First-principles data

At the PET-OMAD-S (machine-learned potential) level, ZnNaAs [P4/nmm] shows a unit cell volume (6 atoms) of 120.0 Å³ and a volume per atom of 19.99 Å³. At the r2SCAN+rVV10 level, PtGeTe [Pmn2₁] shows a unit cell volume of 128.1 Å³ and a number of atoms in the cell of 6. At the r²SCAN level, CoSbS₂ [R3̄m] shows a unit cell volume (hexagonal axes) of 227.3 Å³ and a number of formula units Z of 3. According to LDA, Ga₂AgMg₆ [P6̄2m] has a unit cell volume (Z = 1) of 174.1 Å³. At the HSE level, HfSc5Ru8In2 [P2/m] shows a unit cell volume (16 atoms) of 260.4 Å³ and a volume per atom of 16.27 Å³. At the r2SCAN+rVV10 level, AgInS2 [P-4m2] shows a unit cell volume of 96.72 Å³ and a number of atoms in the cell of 4. At the HSE level, Nb2MnIr2NiAl2 [P-4m2] shows a unit cell volume of 112.7 Å³, a number of formula units Z of 1 and a volume per atom of 14.09 Å³. According to GGA-PBEsol, Sr2NiAuAl4 [Amm2] has a unit cell volume of 343.5 Å³ and a number of atoms in the cell of 16. According to SevenNet-l3i5 (machine-learned potential), Sn2Ge3Si7 [Cm] has a unit cell volume of 562.2 Å³, a number of formula units Z of 2 and a volume per atom of 23.42 Å³. At the r²SCAN level, ScCuO₂ [R3̄m] shows a unit cell volume (hexagonal axes, Z = 3) of 129.1 Å³. According to GGA-PBEsol, AuSbAs [P3m1] has a unit cell volume of 64.48 Å³ and a number of formula units Z of 1. According to r2SCAN+SOC, Pd2Au2Al [I4/mmm] has a unit cell volume of 155.3 Å³, a number of atoms in the cell of 10 and a volume per atom of 15.53 Å³.